First-principles data

r²SCAN+U+rVV10 run on HgFeI₄ (I4̄) finished: volume of the unit cell = 466.6 Å³, number of atoms in the cell = 12